Simulation summary

| compound | space group | theory | bulk modulus [GPa] |
|---|---|---|---|
| Ca4LaAg5 | P4/mmm, No. 123 | DFT (r2SCAN) | 42 |
| KHgSbTe3 | P2_1/c, No. 14 | DFT (r2SCAN) | 13 |
| PrIrIn5 | P4/mmm | DFT (r2SCAN) | 80 |
| SrMg2AgAu4 | R-3m | DFT (r2SCAN) | 62 |
| VOF3 | P2_1/c, No. 14 | r2SCAN+rVV10 | 21 |
| La2Rh6Sb | C2/m | DFT (r2SCAN) | 144 |
| La2Ni4ZnP3 | P-4m2 | DFT (r2SCAN) | 135 |
| C6H5IN2O2 | P-1, No. 2 | r2SCAN+rVV10 | 16 |